Co8 Fe14 Zn1 Zr6 (space group Fm$\bar{3}$m), double counting: fixed, kelvin: 600 / PBEsol+DMFT at 600 K with a fixed double counting / minimum of the magnetic-ion character at the VBM and at the CBM (DMFT, 0 if gapless or if the gap is set by a wide band) 0.0 %
ordered Sc$_{0.5}$In$_{0.5}$N (space group P4/mmm) / DFT (PBE) / bulk modulus B$_0$ 178 GPa
TiMoN2 (space group Imm2), -1.6% biaxial strain in the (001) plane / WC / computed energy gap 0.00 eV
Gd1 H6 Mn2 (space group F$\bar{4}$3m), element: H / a learned potential, harmonic, on a structure that the potential relaxed and DFT didn't / minimum optical mode frequency at Γ from a machine-learning force field (MLFF, imaginary modes negative) -96 cm-1 / MLIP highest zone-center phonon frequency without the non-analytical correction 1743 cm-1 / lowest phonon frequency at cell-doubling wavevectors from a machine-learning potential (negative if imaginary) -111 cm-1 / largest imaginary phonon frequency from a machine-learning potential (given as negative, 0 if none) -111 cm-1 / phonon ω$_{max}$ (MLIP) 1767 cm-1
Cu1 Li3 Mn4 O12 (space group Imm2) / DFT (r2SCAN) / enthalpy of formation -1.62 eV/atom
B1 Pt3 Sc1 (space group Cmm2) / DFT (r2SCAN) / enthalpy of formation -0.91 eV/atom
MgZn7 (space group P-6m2) / DFT (r2SCAN) / D$_{calc}$ 6.74 g/cc / ΔE vs. competing phases 68 meV/atom / crystal binding energy relative to isolated atoms 1.50 eV/atom / N(E$_F$) 0.24 per eV per atom
Li2 O5 Si1 Ti1 (space group P$\bar{1}$), spin polarization neglected / r2SCAN+U / D$_{calc}$ 2.96 g/cc
F6 Gd1 In1 (space group P2$_1$/m) / DFT (r2SCAN) / D$_{calc}$ 6.64 g/cc / ΔE vs. competing phases 23 meV/atom / crystal binding energy relative to isolated atoms 5.05 eV/atom
Ba2 Nb2 O7 (space group Ima2) / DFT (PBEsol) / cell volume per atom 14.8 Å³ per atom
Ba1 Cr2 P2 (space group I4/mmm) / DFT (r2SCAN) / highest magnetic moment on any atom 2.79 Bohr magnetons / magnetic polarization J 0.00 T / abs((N_↑ − N_↓)/(N_↑ + N_↓)) at E$_F$ 0.0 % / energy of the lowest non-ferromagnetic order relative to the ferromagnetic state -129 meV per magnetic atom
La6YTh (space group P4/mmm) / isotropic Eliashberg theory in PBEsol / isotropic Eliashberg T$_c$ 9.1 K